Simulation summary

We ran HISS on tetragonal B2AsN [P-4m2, no. 115] and found that its volume of the unit cell (Z = 1) is 37.19 Å³.
We ran PET-OMat-S (machine-learned potential) on IrFe6Ru2 [Immm] and found that its volume of the unit cell is 209.6 Å³ and its number of formula units Z is 2.
When Ag4TeS5 [I4/m] is calculated with WC, the volume of the unit cell is 371.6 Å³ and the number of atoms in the cell is 20.
When orthorhombic Sr2Ni3AuZn4 [Amm2, no. 38] is calculated with r²SCAN+rVV10, the volume of the unit cell (20 atoms) is 361.6 Å³.
We ran r²SCAN+rVV10 on rhombohedral NaLaSe2 [R-3m, no. 166] and found that its volume of the unit cell (hexagonal axes, Z = 3) is 336.5 Å³.
When monoclinic BaIn3AlTe7 [Pc, no. 7] is calculated with r²SCAN+rVV10, the volume of the unit cell (Z = 2) is 867.4 Å³.
We ran HSE06 hybrid DFT on cubic CsZn2InF6 [Fm-3m, no. 225] and found that its volume of the unit cell (40 atoms) is 592.8 Å³.
When arsenopyrite-type RuSbTe [P21/c, no. 14] is calculated with r2SCAN meta-GGA, the volume of the unit cell (Z = 4) is 267.7 Å³.
When B2 VRu [Pm-3m] is calculated with GGA-PBEsol, the volume of the unit cell is 26.21 Å³, the number of atoms in the cell is 2 and the volume per atom is 13.11 Å³.
We ran AM05 on cubic double perovskite Sr2AlTaO6 and found that its volume of the unit cell is 472.1 Å³, its number of formula units Z is 4 and its volume per atom is 11.80 Å³.
We ran PET-MAD-S 1.6+D3(BJ) (machine-learned potential) on Mo2SSe3 [Pmn21] and found that its volume of the unit cell is 240.9 Å³, its number of formula units Z is 2 and its volume per atom is 20.07 Å³.
When orthorhombic SrCa3Ir2Ag2N2 [Pmna, no. 53] is calculated with r²SCAN+SOC, the volume of the unit cell is 400.7 Å³ and the number of formula units Z is 2.
We ran DFT-LDA on orthorhombic CdSeO4 [Pmn21, no. 31] and found that its volume of the unit cell (Z = 2) is 156.0 Å³.
When monoclinic SnGePb3Si3 [Cm, no. 8] is calculated with PET-OMAD-S (machine-learned potential), the volume of the unit cell is 466.4 Å³ and the number of formula units Z is 2.
We ran PET-OMAD-S (machine-learned potential) on orthorhombic HfMo2Si6 [C222, no. 21] and found that its volume of the unit cell (18 atoms) is 252.4 Å³.
We ran r2SCAN meta-GGA on monoclinic HfSnGe2O8 [Cm, no. 8] and found that its volume of the unit cell (Z = 2) is 289.1 Å³.
We ran r2SCAN meta-GGA on orthorhombic LaZn2GaAl [Imm2, no. 44] and found that its volume of the unit cell is 196.3 Å³ and its number of formula units Z is 2.
When tetragonal BaSrTi2O6 [P4/mmm, no. 123] is calculated with PW91, the volume of the unit cell is 126.2 Å³ and the number of atoms in the cell is 10.
We ran r²SCAN+rVV10 on monoclinic UBr2Cl2 [C2/m, no. 12] and found that its volume of the unit cell (Z = 4) is 631.6 Å³.
We ran r2SCAN meta-GGA on LaRh6GeAs3 [P-6m2] and found that its volume of the unit cell is 174.5 Å³ and its number of formula units Z is 1.
When monoclinic Cr3F7 [C2/m, no. 12] is calculated with r²SCAN+U, the volume of the unit cell (Z = 4) is 515.2 Å³.
When triclinic YTiN2 [P1, no. 1] is calculated with r2SCAN meta-GGA, the volume of the unit cell (68 atoms) is 838.4 Å³.
When orthorhombic Y5Si4 [Cmce, no. 64] is calculated with r2SCAN meta-GGA, the volume of the unit cell (Z = 4) is 855.7 Å³.
When hexagonal Ti4N2PSe [P-6m2, no. 187] is calculated with DFT-LDA, the volume of the unit cell (Z = 1) is 95.87 Å³.